Calculations on Kr in Im-3m, No. 229 with TM (remark: doubtful: it includes the strain energy of another functional's geometry) yield an E − E_fcc of 5.30 meV atom⁻¹.
With RPA@r2SCAN, we obtain for Pt in P6_3/mmc, No. 194 (remark: doubtful: it includes the strain energy of another functional's geometry) an E − E_fcc of 46.75 meV atom⁻¹.